{"compound": "antiperovskite La3PbC", "method": "PBEsol + SOC", "phonon cutoff energy [meV]": 48}
{"compound": "Cu3SbSe4", "space_group": "I-42m, No. 121", "method": "r²SCAN", "phonon cutoff energy [meV]": 26}
{"compound": "TmNi4P2", "space_group": "P42/mnm", "method": "r²SCAN", "phonon cutoff energy [meV]": 49}